Computed values

optB86b-vdW predicts that Ca2GeO4 (Fddd, #70) has a unit cell volume of 789.8 Å³ and a number of formula units Z of 8.
r2SCAN-L predicts that LaCuSi (P-6m2, #187) has a unit cell volume of 64.19 Å³, a number of atoms in the cell of 3 and a volume per atom of 21.40 Å³.
PBE+U gives double perovskite Ba2NiWO6 a unit cell volume of 546.4 Å³, a number of formula units Z of 4 and a volume per atom of 13.66 Å³.
r2SCAN+rVV10 predicts that alpha-LiGaO2 has a unit cell volume (hexagonal axes, Z = 3) of 104.5 Å³.
DFT (LDA) gives rhombohedral SnTe a unit cell volume (hexagonal axes) of 181.8 Å³ and a number of formula units Z of 3.
DFT (PBEsol) predicts that TaRuFe2 (P4/mmm) has a unit cell volume (Z = 1) of 51.43 Å³ and a volume per atom of 12.86 Å³.
DFT (PBEsol) predicts that ScInN2 (P-4m2, #115) has a unit cell volume (4 atoms) of 59.36 Å³ and a volume per atom of 14.84 Å³.
HSE06+D3 predicts that RaSnS3 (Pnma, #62) has a unit cell volume of 490.6 Å³, a number of atoms in the cell of 20 and a volume per atom of 24.53 Å³.